Calculated properties

Crystal & Symmetry & Theory & Result \\
\hline
Sr₂SnS₄ & Pnma & r²SCAN+rVV10 & electron effective mass along [001] 0.53 m0; electron effective mass along the b axis 0.56 m0; effective electron mass in the a direction 0.99 m0 \\
RbLi2AsSe4 & I-42m & r²SCAN+rVV10 & in-plane (ab) electron effective mass 0.59 m0; electron effective mass along [001] 0.48 m0 \\
Ca₄SiBr₄ & C2/m & r²SCAN+rVV10 & electron effective mass along the b axis 0.35 m0; effective mass mn* for electrons 14° away from the a axis 0.56 m0; me* at 14° from the ab-plane normal 0.83 m0 \\
C₃₀H₂₈N₂O₄S₄ & P-1 & r²SCAN+rVV10 & electron effective mass at 20° from the b axis 1.5 m0; effective mass of conduction electrons along a direction inclined 20° to the reciprocal lattice vector a* 4.2 m0 \\
CoO2 & C2/m & r²SCAN+U+rVV10 & electron effective mass along the b axis 2.2 m0; effective mass mn* for electrons 4° away from the a axis 3.7 m0; me* at 4° from the ab-plane normal 24 m0 \\
Li₂AmSiO₄ & I-42m & r2SCAN & in-plane (ab) electron effective mass 0.49 m0; electron effective mass along [001] 0.56 m0 \\
SrThP₂S₈ & P4₂/mbc & r²SCAN+rVV10 & in-plane (ab) electron effective mass 3.2 m0; electron effective mass along [001] 0.83 m0 \\
AgMgP₂O₇ & C2 & r2SCAN & electron effective mass along a direction 24° from [101] 5.0 m0; electron effective mass along the b axis 10 m0; electron effective mass along a direction 2° from [10−1] 34 m0 \\
Tl2NpI4Br2 & C2/m & r²SCAN+rVV10 & me* at 21° from the ab-plane normal 8.9 m0; electron effective mass along the b axis 19 m0; effective mass of electrons in the [10−1] direction 36 m0 \\
ordered Cd₀.₅Zn₀.₅Se & I-42d & r²SCAN+rVV10 & in-plane (ab) electron effective mass 0.12 m0; electron effective mass along [001] 0.12 m0 \\
Na₃PaPu₃Te₈ & R-3m & r²SCAN+rVV10 & in-plane (ab) electron effective mass 21 m0 \\
Rb₃NaV₂O₇ & C2/m & r2SCAN & electron effective mass along the b axis 6.1 m0; effective mass of electrons in the [101] direction 9.1 m0; electron effective mass along a direction 22° from [10−1] 22 m0 \\
Sr₂PbSnO₆ & P2₁/c & r2SCAN & electron effective mass along the b axis 0.43 m0; me* at 3° from the ab-plane normal 0.52 m0; effective mass mn* for electrons 3° away from the a axis 0.60 m0 \\
Na₂Mg₃H₈ & C2/m & r2SCAN & effective mass of conduction electrons along a direction inclined 2° to the reciprocal lattice vector a* 0.32 m0; electron effective mass along the b axis 0.87 m0; electron effective mass at 2° from the c axis 1.0 m0 \\
scandium sesquisulfide & R-3c & r2SCAN & in-plane (ab) electron effective mass 1.2 m0; electron effective mass along [001] 2.2 m0 \\
C₁₃H₁₄N₂O₂ & P-1 & r²SCAN+rVV10 & effective mass mn* for electrons 2° away from the a axis 1.1 m0; electron effective mass at 13° from the b axis 26 m0 \\
zinc chromate & P2₁/c & r2SCAN & electron effective mass along the b axis 2.7 m0; electron effective mass at 10° from the c axis 2.8 m0; effective mass of conduction electrons along a direction inclined 10° to the reciprocal lattice vector a* 7.5 m0 \\
Gd₃BiO₄I₄ & Amm2 & r²SCAN+rVV10 & effective electron mass in the a direction 1.7 m0; electron effective mass along the b axis 10 m0; electron effective mass along [001] 39 m0 \\
CsInCl₄ & I4₁/a & r²SCAN+rVV10 & in-plane (ab) electron effective mass 0.67 m0; electron effective mass along [001] 0.71 m0 \\
RbGeCl₂F & P2₁/m & r²SCAN+rVV10 & electron effective mass along the b axis 1.4 m0; electron effective mass at 6° from the c axis 6.1 m0; effective mass of conduction electrons along a direction inclined 6° to the reciprocal lattice vector a* 14 m0 \\
Ba₂Sb₂O₂Se₃ & C2/m & r²SCAN+rVV10 & electron effective mass along the b axis 0.15 m0; effective mass of conduction electrons along a direction inclined 3° to the reciprocal lattice vector a* 2.1 m0; electron effective mass at 3° from the c axis 7.8 m0 \\
AgGaTeSe & Cc & r²SCAN+rVV10 & me* at 7° from the ab-plane normal 0.089 m0; electron effective mass along the b axis 0.11 m0; effective mass mn* for electrons 7° away from the a axis 0.11 m0 \\
YZnInS₃ & Cmcm & r2SCAN & effective electron mass in the a direction 0.57 m0; electron effective mass along the b axis 0.90 m0; electron effective mass along [001] 1.1 m0 \\
Rb₃DyHo₂O₆ & C2/m & r2SCAN & effective electron mass in the a direction 0.55 m0; electron effective mass along the b axis 0.55 m0; effective electron mass along c* 0.64 m0 \\
C₁₂H₆KN₄O₂S & P2₁/m & r²SCAN+rVV10 & electron effective mass along the b axis 13 m0; me* at 19° from the ab-plane normal 16 m0; effective mass mn* for electrons 19° away from the a axis 18 m0 \\
SrNi₂(PO₄)₂·2H₂O & C2/m & r²SCAN+U & electron effective mass along the b axis 14 m0; electron effective mass along a direction 10° from [101] 37 m0 \\
PuO₂(SeO₃) & P2₁/m & r²SCAN+rVV10 & effective electron mass in the a direction 8.0 m0 \\
Rb₂WOCl₅ & I4mm & r²SCAN+U+rVV10 & in-plane (ab) electron effective mass 5.3 m0; electron effective mass along [001] 2.7 m0 \\
Rb₂MgThSe₄ & P2/m & r²SCAN+rVV10 & electron effective mass along the b axis 0.52 m0; effective mass of electrons in the [101] direction 0.61 m0; electron effective mass along a direction 9° from [10−1] 5.3 m0 \\
AgCrP₂Se₆ & C2 & r²SCAN+rVV10 & electron effective mass along the b axis 1.6 m0; me* at 9° from the ab-plane normal 2.0 m0; effective mass mn* for electrons 9° away from the a axis 5.7 m0 \\
EuNi₂V₂O₈ & R-3 & r²SCAN+U & in-plane (ab) electron effective mass 4.8 m0; electron effective mass along [001] 16 m0 \\
manganese borohydride & I4₁/acd & r2SCAN & in-plane (ab) electron effective mass 3.2 m0; electron effective mass along [001] 2.3 m0 \\